{"compound": "MgHg3Te4", "space_group": "P-4m2", "method": "HSE06", "cell volume V [Å³]": 279.5, "number of atoms in the cell": 8}
{"compound": "Pd2CuSn", "space_group": "P4/mmm", "method": "optB88-vdW", "cell volume V [Å³]": 65.34, "number of formula units Z": 1, "volume per atom [Å³]": 16.33}
{"compound": "MgH(BH4)", "space_group": "I212121", "method": "r²SCAN", "cell volume V [Å³]": 313.3, "number of atoms in the cell": 28}
{"compound": "B2 ScMg", "space_group": "Pm-3m", "method": "PET-OMat-S (machine-learned potential)", "cell volume V (2 atoms) [Å³]": 46.53}